Computed values

formula; space group; system; functional; remark; result
K2Te2O5; P21/c; -; HSE06 hybrid DFT; -; "electronic contribution to the dielectric constant 3.25; optical index n 1.80; birefringence magnitude 0.152; sub-bandgap reflectance 0.082; electronic polarizability volume 16.5 Å³ per formula unit"
cubic MoGa₁₂; #229; -; r2SCAN meta-GGA; -; E_form -0.04 eV atom⁻¹
GeTa3C3Sn; Amm2; -; DFT (PBEsol); -; N(E) within ~0.2 eV of E_F 0.383 states/eV per atom
rhombohedral KLi₂VCl₆; #148; -; r2SCAN+U+rVV10; -; E_form -1.88 eV atom⁻¹
amorphous B61Si28Zr11 oxide; -; -; r2SCAN+rVV10; a learned potential made the glass; "harmonic phonon specific heat at 500 K 0.971 J/g·K; harmonic phonon specific heat at 600 K 1.04 J/g·K"
orthorhombic Cs₂KNaSe₂; #72; -; r2SCAN+rVV10; -; "5p-projected electron count per Cs site in the occupied bands 6.0; VBM-referenced center of mass of the occupied Cs 5p partial DOS -8.37 eV; 3p-projected electron count per K site in the occupied bands 6.0; VBM-referenced center of mass of the occupied K 3p partial DOS -13.37 eV; 4p-projected electron count per Se site in the occupied bands 5.4; VBM-referenced center of mass of the occupied Se 4p partial DOS -0.43 eV"
rhombohedral BaZr₄Te₈; #166; -; r2SCAN+rVV10; -; electronic DOS at the Fermi energy 0.38 per eV per atom
tetragonal Ta₂MnFeIr₂Zn₂; #115; -; r2SCAN meta-GGA; -; "Mn-projected spin moment magnitude from a calculation with spin-orbit coupling 3.61 Bohr magnetons; Fe-projected spin moment magnitude from a calculation with spin-orbit coupling 2.44 Bohr magnetons; net spin magnetisation including spin-orbit coupling 1.43 μB per formula unit"
monoclinic Na₆Ge₂S₇; #15; conduction-band electrons; HSE06 + spin-orbit coupling; -; "Seebeck coefficient α for a doping density of 1e+18/cm³ at 900 K -512 μV K⁻¹; Seebeck coefficient α for a doping density of 1e+19/cm³ at 900 K -316 μV K⁻¹; Seebeck coefficient α for a doping density of 1e+20/cm³ at 900 K -135 μV K⁻¹"
diamond cubic Si; #227; interstitial Cl atom complexed with a substitutional Bi dopant; HSE06 hybrid DFT; Bi_Si–Cl_i(+2) is lower with its parts further apart; total spin moment for q = +2 0 Bohr magnetons
ZnInPS; R3m; -; r2SCAN meta-GGA; -; atomic volume 22.9 Å³/atom
triclinic C₂₆H₁₈N₄; #2; -; r2SCAN+rVV10 shifted to the HSE06 gap; -; "n(589 nm) at 22° from the a axis 1.63; n (λ = 589 nm, E at 51° to c) 2.42; n (λ = 589 nm, E at 40° to c) 3.33"
monoclinic Ag₂GeTeS₂; #9; -; an optimally tuned hybrid (PBE-based, with a spin-orbit correction); -; excess of the minimum direct energy gap over E_g as predicted by the optimally tuned hybrid 0.24 eV
hexagonal IrGe; #194; -; r2SCAN meta-GGA; -; "optical absorption per unit volume of a small spherical particle in water between 400 and 700 nm 20 μm²/μm³; optical absorption per unit volume of a small spherical particle in water between 700 and 1350 nm 5.6 μm²/μm³"
zinc blende BeS; -; -; HSE06+D3; -; net spin moment 0.00 μB/atom
rhombohedral Ra₂Mg₁₇; #166; -; r2SCAN meta-GGA; -; E_form -0.04 eV atom⁻¹
cubic BaCaMgAl; #216; -; r2SCAN meta-GGA; metallic, and in good metals electrons carry most of the heat; "Pugh ratio (K/G) 1.60; compressional wave velocity 4.06 km/s; transverse acoustic velocity 2.37 km/s; average sound velocity 2.63 km/s; Debye temperature 244 K; amorphous limit of the lattice thermal conductivity 0.48 W m⁻¹ K⁻¹"
rhombohedral BaRhCu₂; #160; -; r2SCAN meta-GGA; -; bulk modulus B 68 GPa
Ca2As3PN8; P1; -; DFT (PBEsol); -; "polycrystalline shear wave velocity 3.154 km/s; Debye temperature derived from elastic moduli 441.7 K"
trigonal VNb₂Si₂C₅; #156; -; vdW-DF2; -; N(E) within ~0.2 eV of E_F 0.657 states/eV per atom
WB2; R-3m; -; OFR2; -; N(E) within ~0.4 eV of E_F 0.277 states/eV per atom
KCuHfSe2S; Cmcm; -; r2SCAN meta-GGA; -; "electron effective mass along [100] 0.22 mₑ; c-axis electron effective mass 3.1 mₑ; b-axis electron effective mass 6.4 mₑ"
tetragonal CuBe₂GaTe₄; #121; -; derived from AMSET without the carriers' screening of phonons (r2SCAN's bands fitted to HSE06's, with spin-orbit coupling), and from the phonons' Boltzmann equation (r2SCAN); -; peak p-type ZT at 600 K with the lattice thermal conductivity scaled from 300 K 0.122
wurtzite GaN; P63mc; Sn on Ga's site next to a vacancy of Ga; HSE06 hybrid DFT; another spin is within 0.1 eV; total spin moment for q = +1 3 Bohr magnetons